DFT results

r2SCAN with HSE06 band edges predicts that an interstitial H atom (Hᵢ) in MgO₂ (Pa3̄, No. 205) (in equilibrium with the phases into which the crystal would decompose) (remark: further charges may be stable) has a formation energy in the 0 charge state with the Fermi level at the valence band maximum of 0.75 eV and a formation energy in the -1 charge state with the Fermi level at the valence band maximum of 3.18 eV.
r2SCAN with HSE06 band edges gives an interstitial H atom (Hᵢ) in beta-BeO (in the growth that favours it most) a formation energy in the +1 charge state with the Fermi level at the valence band maximum of -1.38 eV, a formation energy in the 0 charge state with the Fermi level at the valence band maximum of 4.63 eV and a formation energy in the -1 charge state with the Fermi level at the valence band maximum of 9.71 eV.